DFT results

[HISS] BiSbNb2O8 (space group Cm): cell volume (24 atoms) = 331.9 Å³